Formula & Space group & Theory & Result \\
\hline
Cr6MnFe & P4/mmm & r²SCAN & PDOS(EF) of chromium 3d orbitals per eV per atom of Cr 0.31; PDOS(EF) of manganese 3d orbitals per eV per atom of Mn 0.19; PDOS(EF) of iron 3d orbitals per eV per atom of Fe 0.56 \\
In6SnBi & P4/mmm & r²SCAN & PDOS(EF) of indium 5s orbitals per eV per atom of In 0.15; PDOS(EF) of indium 5p orbitals per eV per atom of In 0.24; PDOS(EF) of tin 5s orbitals per eV per atom of Sn 0.068; PDOS(EF) of tin 5p orbitals per eV per atom of Sn 0.56; PDOS(EF) of bismuth 6s orbitals per eV per atom of Bi 0.038; PDOS(EF) of bismuth 6p orbitals per eV per atom of Bi 0.48 \\